HfS3 [Cmcm], N on S's site, site 8g at 0.2 0.91 0.25 | r2SCAN+rVV10 with HSE06 band edges | no. of unpaired electrons for defect charge +1 0.00 | no. of unpaired electrons for defect charge 0 1 | no. of unpaired electrons for defect charge -1 0.00